Calculated properties

Calculations on Cu3Ga3Te4Se2 in C2 with DFT-HSE06 yield a calculated smallest valence-to-conduction band separation at the same k-point of 1.26 eV and a calculated band gap with SOC of 1.06 eV.

With DFT-r2SCAN, we obtain for Li2RuH6 in Immm a calculated smallest valence-to-conduction band separation at the same k-point of 1.27 eV.

Calculations on SrCa3(CO3)4 in R32 with DFT-HSE06 yield a calculated smallest valence-to-conduction band separation at the same k-point of 6.85 eV and a calculated band gap with SOC of 6.85 eV.

Calculations on Fr2PdCl6 in Fm-3m with DFT-HSE06 yield a calculated smallest valence-to-conduction band separation at the same k-point of 2.60 eV, a calculated band gap with SOC of 2.53 eV and a calculated SOC-corrected minimum direct gap of 2.60 eV.

Calculations on ZnBe2S3 in Cmc2_1 with DFT-HSE06 yield a calculated smallest valence-to-conduction band separation at the same k-point of 4.95 eV, a ρ of 3.11 g/cc and an E_hull (compound itself excluded from the hull) of 17 meV per atom.

Calculations on TlHgAlF6 in Imma with DFT-HSE06 yield a calculated smallest valence-to-conduction band separation at the same k-point of 4.37 eV, a calculated band gap with SOC of 4.26 eV and a calculated SOC-corrected minimum direct gap of 4.34 eV.

With DFT-r2SCAN, we obtain for Sr2PbF8 in Cm a calculated smallest valence-to-conduction band separation at the same k-point of 3.12 eV and a calculated band gap with SOC of 3.07 eV.

Calculations on CaScAlSiO6 in C2 with DFT-r2SCAN yield a calculated smallest valence-to-conduction band separation at the same k-point of 5.38 eV.